Simulation summary

With DFT-r2SCAN, we obtain for the Ca-Au compound Ca3Au in #11 a volume of the unit cell of 270.5 Å³ and a number of formula units Z of 2.
With DFT-HSE06, we obtain for bismuth molybdenum oxide (Bi10Mo3O24) in #5 a volume of the unit cell of 1190 Å³ and a number of formula units Z of 2.
With EAM (force field), we obtain for the Fe-Pd-Pt compound Fe2Pd8Pt in #12 a volume of the unit cell of 311.7 Å³, a number of atoms in the cell of 22 and a volume per atom of 14.17 Å³.
Calculations on AgBaFS in #129 with DFT-r2SCAN yield a volume of the unit cell (Z = 2) of 168.8 Å³.
With PET-OMAD-S (machine-learned potential), we obtain for CSi in #45 a volume of the unit cell of 158.5 Å³ and a number of formula units Z of 8.
With DFT-PBEsol, we obtain for Al2As3In2P in #25 a volume of the unit cell (8 atoms) of 197.2 Å³.
With r2SCAN+rVV10, we obtain for Be2S2Se3Zn3 in #160 a volume of the unit cell (hexagonal axes) of 572.8 Å³ and a number of atoms in the cell of 30.
With DFT-r2SCAN, we obtain for the Pd-Ag-Au compound Pd5Ag3Au4 in #25 a volume of the unit cell (12 atoms) of 195.7 Å³ and a volume per atom of 16.31 Å³.
Calculations on calcium zirconium oxide (CaZrO3) in #167 with r2SCAN+D3(BJ) yield a volume of the unit cell (hexagonal axes, 30 atoms) of 391.2 Å³.
Calculations on Lu2STe in #166 with DFT-PBEsol yield a volume of the unit cell (hexagonal axes, 12 atoms) of 268.0 Å³.
Calculations on Sr2HfZrN4 in C2/m with DFT-PBEsol yield a volume of the unit cell of 226.0 Å³, a number of atoms in the cell of 16 and a volume per atom of 14.12 Å³.
Calculations on Bi2ClNdO4 in #123 with r2SCAN+rVV10 yield a volume of the unit cell (8 atoms) of 137.4 Å³ and a volume per atom of 17.17 Å³.